Crystal  Space group  Case  Method  Remark  Energy of defect formation with the Fermi level at the gap centre [eV]
Ba2YHO3  P4/nmm  H vacancy, in the growth that favours it most  r2SCAN with HSE06 band edges  -  -0.78
SnSr2S4  Ama2  Sb_{Sn} center, in the growth limit that most favours this defect  r2SCAN+rVV10 with HSE06 band edges  further charges may be stable  0.67
CuLaOSe  P4/nmm  Se_{O} center, in the growth limit that most favours this defect  r2SCAN with HSE06 band edges  -  3.06
GaNi2Ti2Sb  I-42d  As_{Sb} center, in the growth limit that most favours this defect  r2SCAN with HSE06 band edges  -  0.00
NbAg3S4  P-43m  Sr_{Ag} center, in the growth limit that most favours this defect  r2SCAN+rVV10 with HSE06 band edges  further charges may be stable  1.64
ScYO3  Pnma  Va_{Sc} center, in the growth limit that most favours this defect  r2SCAN with HSE06 band edges  further charges may be stable  0.13
GaInZnO4  R3m  Ag_{i} center, in the growth limit that most favours this defect  r2SCAN with HSE06 band edges  -  2.83
AlGa3Sb4  P-43m  Sb_{i} center, in the growth limit that most favours this defect  r2SCAN+rVV10 with HSE06 band edges  -  3.35
PrCsS2  R-3m  Cs_{i} center, in the growth limit that most favours this defect  r2SCAN+rVV10 with HSE06 band edges  -  1.16
Ca3Ge2As4  P21/c  O_{As} center, 4e site at (0.0, 0.56, 0.75), most favorable growth conditions for the defect  r2SCAN with HSE06 band edges  -  1.75
ReO3-type ScF3  -  Ce_{Sc} center, in the growth limit that most favours this defect  r2SCAN with HSE06 band edges  -  1.08
SnHgCu2Se3S  Cm  Al_{Sn} center, in the growth limit that most favours this defect  r2SCAN with HSE06 band edges  -  0.88
AlTlGeS3  P21/m  S_{Al} center, in the growth limit that most favours this defect  r2SCAN with HSE06 band edges  -  2.67
C10H8N6Se2Zn  Cmce  P_{N} center, 16g site at fractional coordinates 0.17, 0.06, 0.15, in equilibrium with the competing phases the host would decompose into  r2SCAN+rVV10 with HSE06 band edges  -  2.58
AlIn7P8  F-43m  Va_{Al} center, in the growth limit that most favours this defect  r2SCAN+rVV10 with HSE06 band edges  further charges may be stable  2.47
half-Heusler ScNiSb  F-43m  Se on Sb's site, in the growth that favours it most  r2SCAN with HSE06 band edges  -  1.21
Ti3Y4GeO14  R-3m  Zr_{Y} center, Wyckoff position 3a at (0, 0, 0), chemical potentials most favourable to the defect  r2SCAN with HSE06 band edges  further charges may be stable  -0.12
ZrHfO4  Cmmm  Al_{Zr} center, in the growth limit that most favours this defect  r2SCAN with HSE06 band edges  -  0.50
Rb2S2  P-62m  O_{S} center, 2e site at (0, 0, 0.32), most favorable growth conditions for the defect  r2SCAN+rVV10 with HSE06 band edges  -  1.55
AgK2Sb3O9  Pn-3  Sb_{Ag} center, in the growth limit that most favours this defect  r2SCAN with HSE06 band edges  further charges may be stable  1.81
zinc-blende ZnSe  -  Eu_{Zn} center, in the growth limit that most favours this defect  r2SCAN with HSE06 band edges  further charges may be stable  1.75
AgLaOS  P4/nmm  F_{O} center, in the growth limit that most favours this defect  r2SCAN with HSE06 band edges  The perfect crystal gains by a distortion that a defect or a carrier set off in another calculation, so it is probably unstable at 0 K, and these numbers are for the undistorted form  0.11
NaPr(SeO4)2  P-1  Mg on Na's site, in equilibrium with the phases into which the crystal would decompose  r2SCAN with HSE06 band edges  -  1.19
Ba4Nb2TeO12  R3m  Ba vacancy, site 3a at 0 0 0.15, in the growth that favours it most  r2SCAN with HSE06 band edges  -  1.50
Ca3TeO6  P21/c  interstitial Ca, in the growth that favours it most  r2SCAN with HSE06 band edges  further charges may be stable  4.33
trirutile Ta2MgO6  -  H_{i} center, in the growth limit that most favours this defect  r2SCAN with HSE06 band edges  -  0.19
IrPTe  Pbca  S_{P} center, in the growth limit that most favours this defect  r2SCAN with HSE06 band edges  -  0.84
Hf2N2S  Immm  Si_{N} center, in the growth limit that most favours this defect  r2SCAN with HSE06 band edges  further charges may be stable  4.28
BeZnSi2N4  I-4  H_{i} center, in the growth limit that most favours this defect  r2SCAN with HSE06 band edges  -  1.64
CaYCuTeSe2  Cmcm  Mg on Y's site, in the growth that favours it most  r2SCAN+rVV10 with HSE06 band edges  -  0.46
Pb6B10O21  P-1  F_{O} center, 2i site, fractional coordinates 0.45, 0.78, 0.47, growth regime where this defect forms most readily  r2SCAN with HSE06 band edges  -  0.77
Ba4Sb6O19  I23  F_{O} center, Wyckoff position 2a at (0, 0, 0), chemical potentials most favourable to the defect  r2SCAN with HSE06 band edges  further charges may be stable  -1.41